We ran PBEsol on cubic Fe in Fm-3m, No. 225 (remark: doubtful) and found that its unit cell volume is 40.03 Å³ and its number of atoms in the cell is 4. We ran r²SCAN+rVV10 on monoclinic Hf2VN4 in C2/m, No. 12 and found that its unit cell volume (Z = 8) is 699.4 Å³. We ran PBEsol on hexagonal Nb3Co2In3 in P-62m, No. 189 and found that its unit cell volume (Z = 1) is 134.1 Å³ and its volume per atom is 16.76 Å³. We ran r2SCAN on rhombohedral Ca5Ga6As2 in R-3m, No. 166 and found that its unit cell volume (hexagonal axes, 39 atoms) is 880.6 Å³ and its volume per atom is 22.58 Å³.